Simulation summary

crystal; symmetry; system; theory; result
NiRhPtAl; I-4m2; -; r²SCAN; "Ni-3d N(EF) per eV per Ni atom 1.04; Rh-4d N(EF) per eV per Rh atom 0.63; Pt-5d N(EF) per eV per Pt atom 0.30; Al-3p N(EF) per eV per Al atom 0.17"
NiCuBi; P4/nmm; -; r²SCAN; "G-modulus 34.6 GPa; elastic modulus (E) 92.4 GPa; Poisson's ratio σ 0.33; crystallographic density Dx 11 g/cm³; bulk modulus −V(∂P/∂V) 92.8 GPa; universal anisotropy 0.31"
Ba2NiSbN; P4/mmm; -; r²SCAN+rVV10; "⟨V_Bader⟩(Ba) 26.2 Å^3; ⟨V_Bader⟩(Ni) 19.3 Å^3; ⟨V_Bader⟩(Sb) 40.6 Å^3; ⟨V_Bader⟩(N) 15.6 Å^3"
anatase TiO2; I4_1/amd; F–N complex (F(O)–N(O)); r²SCAN; pairing energy (isolated defects minus complex) for (F(O)-N(O))⁰ from F(O)⁺ + N(O)⁻ 0.12 eV